Simulation summary

Holes in the valence band of ordered CuBSe1.5S0.5 (C2, no. 5) was studied in r²SCAN + spin-orbit coupling, where its maximum PF/τ at 300 K with a Seebeck coefficient of at least 100 μV/K in magnitude equals 4.9 ×10¹⁰ W/(m K² s).

N-type conduction in Sr4GaTaO8 (Cmmm, no. 65) was studied in r²SCAN + spin-orbit coupling, where its maximum power factor per unit relaxation time (PF/τ) at 300 K equals 6.8 ×10¹⁰ W/(m K² s), its maximum power factor per unit relaxation time (PF/τ) at 600 K equals 19 ×10¹⁰ W/(m K² s) and its maximum power factor per unit relaxation time (PF/τ) at 900 K equals 27 ×10¹⁰ W/(m K² s).

Electrons in InGaAsP (R3m) was studied in r²SCAN + spin-orbit coupling (remark: The undoped crystal's own electrons and holes change the coefficient by 10 μV/K or more up to 10¹⁸ per cm³ at 600 K and up to 10¹⁹ at 900 K, and the second set's often at heavier doping and lower temperature too. Those values hang on the gap, and on giving electrons and holes the same relaxation time. r2SCAN usually makes a gap too narrow. HSE06 gives these bands a gap of 0.61 eV), where its maximum PF/τ at 300 K with a Seebeck coefficient of at least 100 μV/K in magnitude equals 0.98 ×10¹⁰ W/(m K² s) and its maximum PF/τ at 600 K with a Seebeck coefficient of at least 100 μV/K in magnitude equals 3.4 ×10¹⁰ W/(m K² s).

Holes in the valence band of CdO (R3m, no. 160) was studied in r²SCAN + spin-orbit coupling (remark: The undoped crystal's own electrons and holes change the coefficient by 10 μV/K or more up to 10¹⁹ per cm³ at 300 K, up to 10²⁰ at 600 K and up to 10²⁰ at 900 K, and the second set's often at heavier doping and lower temperature too. Those values, of which some even have their sign reversed, hang on the gap, and on giving electrons and holes the same relaxation time. r2SCAN usually makes a gap too narrow. HSE06 gives these bands a gap of 1.05 eV), where its maximum power factor per unit relaxation time (PF/τ) at 600 K equals 31 ×10¹⁰ W/(m K² s) and its maximum power factor per unit relaxation time (PF/τ) at 900 K equals 49 ×10¹⁰ W/(m K² s).